Simulation summary

Q: What does r2SCAN+rVV10 give for LiTcSn4 [I4/mcm, #140]?
A: The share of sunlight that a flat surface absorbs is 49 %, the plasmonic quality −ε1/ε2 at 633 nm is 0.00, the reflectance at 633 nm is 44 %, the transmittance of daylight through a film 10 nm thick is 22 % and the contrast of the reflectance between polarisations at 633 nm is 6 points.

Q: What does DFT-r2SCAN give for Ca2Mg3Al [P63/mmc, #194]?
A: The share of sunlight that a flat surface absorbs is 27 %, the plasmonic quality −ε1/ε2 at 250 nm is 0.99, the reflectance at 250 nm is 53 % and the transmittance of daylight through a film 10 nm thick is 29 %.

Task: estimate the DFT-r2SCAN result for CaBi2 [Cmcm, #63].
Answer: share of sunlight that a flat surface absorbs 35 %, plasmonic quality −ε1/ε2 at 250 nm 0.52, reflectance at 250 nm 47 %, transmittance of daylight through a film 10 nm thick 27 % and contrast of the reflectance between polarisations at 250 nm 5 points

Task: estimate the DFT-r2SCAN result for MgAl4B [P6/mmm].
Answer: share of sunlight that a flat surface absorbs 23 %, plasmonic quality −ε1/ε2 at 250 nm 1.79, reflectance at 250 nm 74 % and transmittance of daylight through a film 10 nm thick 16 %